DFT results

crystal & symmetry & theory & remark & result \\
\hline
K2BeSnSe4 & I-42m & DFT-PBEsol & - & net magnetic moment 0.00 μB per formula unit \\
CoCu & R-3m, No. 166 & PW91 & other calculations of this phase find no net moment & total spin moment 1.54 μB/formula unit \\
Cr2ZnGe & Cmcm & DFT-r2SCAN & - & total spin moment 0.00 μB/formula unit \\
Cu2SbS & P-3m1 & DFT-r2SCAN & - & magnetic moment 0.00 μB per formula unit \\